Calculated properties

rhombohedral NiIrPt<sub>2</sub> (R3m) by r2SCAN => DOS at E<sub>F</sub> with SOC 1.01 per eV per atom, cohesive energy including spin-orbit coupling 5.32 eV/atom